[MACE-MPA-0 (machine-learned potential)] rhombohedral Zn2Hg3Se2Te3 (R3m, no. 160): volume of the conventional unit cell (hexagonal axes) = 948.8 Å³, number of formula units Z = 3
[PET-MAD-S 1.6+D3(BJ) (machine-learned potential)] triclinic C52H46O4 (P-1, no. 2) (remark: doubtful: the cell isn't fully relaxed): volume of the conventional unit cell = 936.9 Å³, number of formula units Z = 1
[PBE] Cr3Rh3SiP2 (P-62m): volume of the conventional unit cell = 121.8 Å³, number of formula units Z = 1
[r²SCAN] monoclinic Pt2Pd2Mg3 (C2/m, no. 12): volume of the conventional unit cell (14 atoms) = 218.0 Å³